ZnTe (space group P6422, #181), silicon-on-zinc substitution, doped with 3.7% silicon | HSE06 | lattice constant a: 4.307 Å | lattice constant c: 9.777 Å | mean distance from the doped site to its 4 nearest neighbours: 2.816 Å | change in volume per atom: 0.251 %
YSc3O6 (space group Ia-3, #206) | r²SCAN+rVV10 | density: 4.24 g/cm³ | energy above competing phases: 32 meV/atom | cohesive energy: 7.29 eV/atom
dolomite-type SrSn(BO3)2, chlorine at an interstitial site | r²SCAN, against HSE06's band edges | defect's donor level, below the conduction-band bottom: 3.51 eV | defect's deepest level, from the nearer band edge: 2.26 eV | defect's acceptor level, above the valence-band top: 2.26 eV
Fr2AcAgCl6 (space group Fm-3m, #225) | r²SCAN+rVV10 | volume: 34 Å³ per atom
(110) NbRhSb surface (space group F-43m, #216), thickness t = 8.7 Å | r2SCAN (remark: doubtful) | largest spin moment on one atom: 0.000 μB
C5H7N5O6 (space group P-1, #2) | r²SCAN+rVV10 | nearest neighbours (H–O): 0.97 Å | nearest neighbours (H–N): 1.03 Å | nearest neighbours (C–H): 1.07 Å | nearest neighbours (C–O): 1.23 Å | nearest neighbours (O–N): 1.24 Å | nearest neighbours (C–N): 1.32 Å
SrAuSb (space group P-6m2, #187), under uniaxial strain of -1.6% in the [11-20] direction | r2SCAN | lowest optical phonon at the zone centre (negative if imaginary): 34.57 cm⁻¹
Be4TeO7 (space group F-43m, #216) | r2SCAN | largest Pockels coefficient: 0.69 pm/V | largest n3r: 3.85 pm/V | largest n3r over the permittivity along the field: 0.54 pm/V | refractive index: 1.77
Gd4Au2O9 (space group Pbcn, #60) | r2SCAN | net magnetic moment: 0.0 μB per atom
(110) LiBi3O4At2 surface (space group Amm2, #38), thickness t = 4.0 Å | PBEsol | surface ionization energy: 5.1 eV
Ni3TeO6-type Mn2FeWO6, neutral copper at an interstitial site, supercell size: 40 atoms | HISS | net spin moment of the cell: 15 μB | largest spin moment on one atom: 4.333 μB
TaVO5 (space group P21/c, #14), titanium-on-tantalum substitution, Wyckoff 4e, fractional coordinates (0.44, 0.75, 0.8), defect formation energy minimized over allowed chemical potentials | r²SCAN with HSE06 band edges | formation energy with Fermi level at valence band top (charge +3): -0.76 eV | formation energy with Fermi level at valence band top (charge 0): 1.99 eV | formation energy with Fermi level at valence band top (charge -1): 2.81 eV
C17H16N2O3 (space group P-1, #2) | r²SCAN+rVV10 shifted to the HSE06 gap | refractive index at long wavelengths: 1.82 | electronic permittivity: 3.30 | refractive index at 589 nm: 1.92 | birefringence at long wavelengths: 0.318 | birefringence at 589 nm: 0.514 | onset of direct absorption at 1 per μm: 2.08 eV
KHg2AlO4 (space group P2/c) | r2SCAN | net magnetic moment: 0.0 μB per atom
K2AgGeCl5 (space group Cmc21, #36) | r²SCAN+rVV10 | energy above hull: 71 meV/atom | cohesive energy: 3.19 eV/atom | density: 3.00 g/cm³
Mg5PtAg4 (space group P4/mmm, #123) | r2SCAN | states at the Fermi level per eV per atom of its element (Pt 5d): 0.27 | states at the Fermi level per eV per atom of its element (Ag 4d): 0.027
BaSr(O2)2 (space group C2/m) | r2SCAN | formation energy: -2.1 eV per atom
CuGe3N4 (space group Aea2, #41) | r²SCAN+rVV10 | bulk modulus: 156 GPa
Ag3Bi3SnSe8 (space group R-3m, #166) | r²SCAN+rVV10 | states at the Fermi level: 0.015 per eV per atom
Pd3PtGe2 (space group Ibam) | r2SCAN | interband ε2 (3 eV): 15 | interband ε2 (5 eV): 6.8
C5H9N2O8Tm (space group C2221, #20) | r²SCAN+rVV10 | mean Bader charge (N): -1.35 e | mean Bader charge (H): 0.28 e | mean Bader charge (Tm): 2.34 e | mean Bader charge (C): 1.64 e | mean Bader charge (O): -1.29 e
O3-NaScO2 | r2SCAN | calculated least direct gap: 5.24 eV
cubic Pd(111) on monoclinic SrBi2O4(100) | r²SCAN+rVV10 with HSE06 band edges (remark: this method failed a lab check: a barrier's change between two metals on one substrate) | electron barrier: 1.75 eV | hole barrier: 1.78 eV
LaB2O4F (space group Pbca, #61) | r2SCAN | energy above hull: 17 meV/atom | cohesive energy: 6.79 eV/atom | density: 4.23 g/cm³